DFT results

With PET-OMat-S+D3(BJ) (machine-learned potential), we obtain for SeS5 (space group C2) a cell volume (Z = 2) of 281.4 Å³ and a volume per atom of 23.45 Å³.